Computed values

GaAl3N4 (space group Pm) was studied in a calculation of effective masses (r2SCAN on HSE06's structure, without spin-orbit coupling), where its VB1–VB2 splitting at the VBM equals 0.01 eV.